Calculated properties

Compound, Space group, Theory, Result
Hg2RhF8, P-1, DFT-r2SCAN, electron mass (at 13° from the normal to the ab plane) 11 m_e; electron mass (at 4° from a) 15 m_e
hexagonal YSF, -, DFT-r2SCAN, electron mass (in the ab plane) 0.65 m_e; electron mass (along c) 0.98 m_e
Cs2Mn3Te4, Ibam, r2SCAN+rVV10, electron mass (along a) 1.7 m_e; electron mass (along c) 4.5 m_e; electron mass (along b) 5.0 m_e